{"formula": "Zr6RuSb2", "sg": "P-62m", "xc": "r2SCAN", "superconducting gap [meV]": 1.1, "gap spread [%]": 42, "London penetration depth [nm]": 92, "coherence length [nm]": 27, "Sommerfeld coefficient with phonon enhancement [mJ/(K² mol of formula units)]": 38, "states of both spins at Fermi level [per eV per atom]": 0.92}
{"formula": "AlHf3N", "sg": "Cmcm", "xc": "r2SCAN", "superconducting gap [meV]": 0.044, "London penetration depth [nm]": 59, "coherence length [nm]": 1600, "Sommerfeld coefficient with phonon enhancement [mJ/(K² mol of formula units)]": 7.7, "states of both spins at Fermi level [per eV per atom]": 0.47, "plasma energy [eV]": 3.9}
{"formula": "LaAl4", "sg": "I4/mmm", "xc": "r2SCAN", "superconducting gap [meV]": 0.21, "gap spread [%]": 32, "London penetration depth [nm]": 48, "coherence length [nm]": 420, "Sommerfeld coefficient with phonon enhancement [mJ/(K² mol of formula units)]": 9.2, "states of both spins at Fermi level [per eV per atom]": 0.51}
{"formula": "Sn2Sc", "sg": "I41/amd", "xc": "PBEsol + SOC", "superconducting gap [meV]": 0.038, "London penetration depth [nm]": 57, "coherence length [nm]": 2100, "Sommerfeld coefficient with phonon enhancement [mJ/(K² mol of formula units)]": 4.9, "states of both spins at Fermi level [per eV per atom]": 0.49, "plasma energy [eV]": 4.1}
{"formula": "AlY3C3", "sg": "Pmma", "xc": "r2SCAN", "superconducting gap [meV]": 0.019, "London penetration depth [nm]": 70, "coherence length [nm]": 4100, "Sommerfeld coefficient with phonon enhancement [mJ/(K² mol of formula units)]": 6.6, "states of both spins at Fermi level [per eV per atom]": 0.30, "plasma energy [eV]": 3.3}
{"formula": "CsCl-type GaNi", "xc": "r2SCAN", "superconducting gap [meV]": 0.12, "gap spread [%]": 120, "London penetration depth [nm]": 32, "coherence length [nm]": 960, "Sommerfeld coefficient with phonon enhancement [mJ/(K² mol of formula units)]": 2.8, "states of both spins at Fermi level [per eV per atom]": 0.40}
{"formula": "Sr3Al2Sn2", "sg": "Immm", "xc": "r2SCAN", "superconducting gap [meV]": 0.018, "London penetration depth [nm]": 100, "coherence length [nm]": 3900, "Sommerfeld coefficient with phonon enhancement [mJ/(K² mol of formula units)]": 6.7, "states of both spins at Fermi level [per eV per atom]": 0.30, "plasma energy [eV]": 2.3}
{"formula": "Ga3PtBa4", "sg": "Pmm2", "xc": "r2SCAN", "superconducting gap [meV]": 0.86, "gap spread [%]": 27, "London penetration depth [nm]": 120, "coherence length [nm]": 32, "Sommerfeld coefficient with phonon enhancement [mJ/(K² mol of formula units)]": 38, "states of both spins at Fermi level [per eV per atom]": 0.97}